| Crystal | Space group | Functional | Néel temperature [K] | Magnetic transition temperature from mean-field theory (MFT) [K] | Curie-Weiss temperature θ_CW [K] | Magnon energy bandwidth [meV] | Highest magnon speed [km/s] | Slowest magnon speed [km/s] |
|---|---|---|---|---|---|---|---|---|
| F6IrRb | R-3m | r²SCAN | 7.2 | 10 | -10 | 2.6 | 1.2 | 1.0 |